Simulation summary

Formula & Space group & System & Functional & Remark & Result \\
\hline
Sn2B2O5 & P1 & conduction-band electrons & r2SCAN + spin-orbit coupling & - & thermopower at 600 K for a doping level of 1e+18 cm⁻³ -638 μV K⁻¹; thermopower at 600 K for a doping level of 1e+19 cm⁻³ -440 μV K⁻¹; thermopower at 600 K for a doping level of 1e+20 cm⁻³ -248 μV K⁻¹; thermopower at 600 K for a doping level of 1e+21 cm⁻³ -86 μV K⁻¹ \\
C4H6BF4LiO2 & P212121 & - & DFT-HSE06 & - & computed band gap 7.5 eV \\
TaNi5Zn2 & I4/mmm & - & DFT-r2SCAN & - & DOS at E_F with SOC 0.32 per eV per atom; cohesive energy including spin-orbit coupling 4.47 eV/atom \\
AgCuAuNbTe4 & P3m1 & temperature: 300 & Boltzmann equation in PET-MAD, on a structure that the potential relaxed and DFT didn't & - & isotropic average of the lattice thermal conductivity κ_l at 300 K from MLP-based BTE calculations 1.61 W/m·K; lattice thermal conductivity along the most conductive direction at 300 K from the Boltzmann transport equation with a machine-learned potential 1.63 W/m·K; phonon thermal conductivity κ_ph in the direction where it is lowest, from the Boltzmann equation with an ML potential at 300 K 1.57 W/m·K; lattice thermal conductivity anisotropy ratio κ_max/κ_min at 300 K (BTE, machine-learned potential) 1.03; mean phonon thermal conductivity κ_ph at 300 K for isotopically pure material (Boltzmann transport, machine-learned force field) 1.62 W/m·K; MLIP-predicted mean relative line width of the phonon modes at 300 K from the Peierls-Boltzmann equation 2.48 % \\
LiLuNiGe & F-43m & - & DFT-HSE06 & - & computed band gap 0.7 eV \\
C13H9ClOS & P21 & - & r2SCAN+rVV10 & - & electron effective mass 2.90 m_0 \\
HfGe2 (010)/Ba2CaWO6 (110) interface & - & - & r2SCAN+rVV10 with HSE06 band edges & this method failed a lab check: a barrier's change between two metals on one substrate & electron injection barrier 0.67 eV; hole injection barrier 3.57 eV \\
ordered Ba1.5Ca0.5SnBi & Fmmm & - & DFT-HSE06 & - & density of electronic states g(E) within roughly 0.4 eV on either side of the Fermi level 0.430 states/eV per atom; highest Γ-point phonon frequency of the simulation cell 135.5 cm^-1 \\